First-principles data

With r²SCAN, we obtain for AlCCrSc2 (#123) a position of the reflectivity dip of 500 nm and a R_min at the reflectivity dip of 41 %.